Calculated properties

r2SCAN + SOC run on ordered In₀.₂₅Al₀.₇₅As (#215), p-type transport finished: Seebeck coefficient at 900 K (doping 1e+18 per cm³) = 692 μV/K, Seebeck coefficient at 900 K (doping 1e+19 per cm³) = 494 μV/K, Seebeck coefficient at 900 K (doping 1e+20 per cm³) = 301 μV/K, Seebeck coefficient at 900 K (doping 1e+21 per cm³) = 139 μV/K
DFT-r2SCAN run on Ir2HfSi (Pnma) finished: net moment = 0.00 μB/atom
DFT-r2SCAN run on Zr₄CoNiP₂ (#6) finished: quadrupole coupling size (Ni) = 7.16 MHz, highest NQR line (Ni) = 3.81 MHz
r2SCAN+rVV10 run on Tl₄SnS₃ (#33) finished: bulk modulus = 26 GPa
DFT-r2SCAN run on ZnGa₇ (#225) finished: field gradient Vzz (Zn) = 0.00 ×10²¹ V/m²
r2SCAN+U shifted to the HSE06 gap run on GaWMoO6 (Pc) finished: refractive index at 589 nm (nearly perpendicular to the bc plane) = 2.62, refractive index at 589 nm (along b) = 2.67, refractive index at 589 nm (at 8° from c) = 2.79
DFT-PBEsol run on CaCo₂SiP (#107), Ru atom occupying a Co lattice site (Ru_Co), 1 out of 10 finished: substitution energy = -0.05 eV
DFT-HSE06 run on Zr7S12 (P-1) finished: computed band gap = 0.00 eV
DFT-r2SCAN run on MgAu₁₁ (#65) finished: states at the Fermi level per eV per atom of its element (Au 5d) = 0.086
r2SCAN+rVV10 shifted to the HSE06 gap run on Tl₃La₂AcS₆ (#12) finished: onset of direct absorption at 1 per μm = 3.43 eV, computed onset above band gap = 0.75 eV, onset of direct absorption at 10 per μm = 3.98 eV, direct absorption at 589 nm = 0.00 per μm, efficiency of an ideal solar cell 0.5 μm thick by direct absorption = 1.4 %
r2SCAN+U run on Sr₃ZrV₂O₉ (#5) (remark: without LO-TO splitting) finished: top optical phonon = 843 cm-1
DFT-r2SCAN run on K₂CdO₂ (#60) finished: field gradient Vzz (O) = -5.07 ×10²¹ V/m², field gradient's asymmetry (O) = 0.76, quadrupole coupling size (O) = 3.14 MHz, highest NQR line (O) = 0.864 MHz
DFT (LDA) run on CaPtN (#131), neutral missing Ca atom (v_Ca), 24 atoms per supercell (remark: doubtful) finished: density of states within about 0.4 eV of the Fermi level = 0.326 states/eV per atom
DFT-HSE06 run on Zr₃C₂N (#164) finished: computed band gap = 0.00 eV
DFT-r2SCAN run on LaY₃V₄O₁₆ (#21) finished: refractive indices for light polarised (along a) = 2.115, refractive indices for light polarised (along b) = 1.922, refractive indices for light polarised (along c) = 1.924
DFT-r2SCAN run on In₂SnS₄ (#63), 119Sn Mössbauer spectroscopy finished: isomer shift against CaSnO3 or SnO2 (Sn) = 3.88 mm/s, quadrupole splitting (Sn) = -1.20 mm/s, field gradient Vzz (Sn) = 14.3 ×10²¹ V/m², field gradient's asymmetry (Sn) = 0.21